First-principles data

Task: estimate the r2SCAN result for RaTeO<sub>3</sub> (space group P2<sub>1</sub>/m).
Answer: field gradient Vzz (Ra) -13.9 ×10²¹ V/m², field gradient's asymmetry (Ra) 0.20, field gradient Vzz (Te) -41.9 ×10²¹ V/m² and field gradient's asymmetry (Te) 0.04

Task: estimate the r²SCAN+U result for CaFeSi<sub>4</sub>O<sub>10</sub> (space group P4/ncc).
Answer: field gradient Vzz (Ca) 0.72 ×10²¹ V/m², field gradient's asymmetry (Ca) 0.00, quadrupole coupling size (Ca) 0.714 MHz, highest NQR line (Ca) 0.153 MHz, field gradient Vzz (Fe) 0.27 ×10²¹ V/m² and field gradient's asymmetry (Fe) 0.00

Task: estimate the r²SCAN+rVV10 result for AsI<sub>3</sub> (space group P-31m).
Answer: field gradient Vzz (As) 0.32 ×10²¹ V/m², field gradient's asymmetry (As) 0.00, quadrupole coupling size (As) 2.44 MHz, highest NQR line (As) 1.22 MHz, field gradient Vzz (I) -52.9 ×10²¹ V/m² and field gradient's asymmetry (I) 0.06

Q: What does r2SCAN give for Ti<sub>2</sub>Cr<sub>3</sub>Si (space group R-3m)?
A: The field gradient Vzz (Ti) is -1.47 ×10²¹ V/m², the field gradient's asymmetry (Ti) is 0.00, the quadrupole coupling size (Ti) is 8.79 MHz, the highest NQR line (Ti) is 1.88 MHz, the field gradient Vzz (Cr) is 2.94 ×10²¹ V/m² and the field gradient's asymmetry (Cr) is 0.32.

Task: estimate the r2SCAN result for Ba<sub>2</sub>Au<sub>3</sub>Sb (space group Fmmm).
Answer: field gradient Vzz (Sb) -23.0 ×10²¹ V/m², field gradient's asymmetry (Sb) 0.03, quadrupole coupling size (Sb) 302 MHz and highest NQR line (Sb) 90.6 MHz

Task: estimate the r²SCAN+rVV10 result for Ba<sub>8</sub>BiSb<sub>3</sub>I<sub>4</sub> (space group R-3m).
Answer: field gradient Vzz (Bi) 11.8 ×10²¹ V/m², field gradient's asymmetry (Bi) 0.00, quadrupole coupling size (Bi) 120 MHz, highest NQR line (Bi) 20.0 MHz, field gradient Vzz (Sb) 5.16 ×10²¹ V/m² and field gradient's asymmetry (Sb) 0.06

Q: What does r2SCAN give for ErV<sub>2</sub>Ga<sub>4</sub> (space group I4/mmm)?
A: The field gradient Vzz (V) is -4.63 ×10²¹ V/m², the field gradient's asymmetry (V) is 0.00, the quadrupole coupling size (V) is 5.83 MHz, the highest NQR line (V) is 1.25 MHz, the field gradient Vzz (Ga) is -6.10 ×10²¹ V/m² and the field gradient's asymmetry (Ga) is 0.01.

Q: What does r²SCAN+U give for NiRhCm<sub>2</sub>O<sub>6</sub> (space group P2<sub>1</sub>/c)?
A: The field gradient Vzz (Ni) is -1.65 ×10²¹ V/m², the field gradient's asymmetry (Ni) is 0.42, the quadrupole coupling size (Ni) is 6.48 MHz, the highest NQR line (Ni) is 3.33 MHz, the field gradient Vzz (Rh) is -5.56 ×10²¹ V/m² and the field gradient's asymmetry (Rh) is 0.73.

Q: What does r2SCAN give for Hf<sub>2</sub>Co<sub>5</sub>AlB<sub>2</sub> (space group P4/mbm)?
A: The field gradient Vzz (Hf) is -10.4 ×10²¹ V/m², the field gradient's asymmetry (Hf) is 0.07, the quadrupole coupling size (Hf) is 847 MHz, the highest NQR line (Hf) is 181 MHz, the field gradient Vzz (Al) is 0.89 ×10²¹ V/m² and the field gradient's asymmetry (Al) is 0.00.

Task: estimate the r2SCAN result for Au2PdAl (space group Fmmm).
Answer: field gradient Vzz (Pd) 6.61 ×10²¹ V/m², field gradient's asymmetry (Pd) 0.70, quadrupole coupling size (Pd) 106 MHz, highest NQR line (Pd) 29.3 MHz, field gradient Vzz (Al) -1.75 ×10²¹ V/m² and field gradient's asymmetry (Al) 0.57

Q: What does r²SCAN+rVV10 give for BaIn<sub>2</sub>As<sub>2</sub> (space group P6<sub>3</sub>/mmc)?
A: The field gradient Vzz (Ba) is -1.74 ×10²¹ V/m², the field gradient's asymmetry (Ba) is 0.00, the quadrupole coupling size (Ba) is 9.93 MHz, the highest NQR line (Ba) is 4.97 MHz, the field gradient Vzz (In) is -10.1 ×10²¹ V/m² and the field gradient's asymmetry (In) is 0.00.

Task: estimate the r²SCAN+U result for quadruple perovskite Cu3DyMn4O12.
Answer: field gradient Vzz (Dy) 0.00 ×10²¹ V/m², field gradient Vzz (Cu) -9.24 ×10²¹ V/m², field gradient's asymmetry (Cu) 0.29, quadrupole coupling size (Cu) 49.2 MHz, highest NQR line (Cu) 24.9 MHz and field gradient Vzz (Mn) -1.30 ×10²¹ V/m²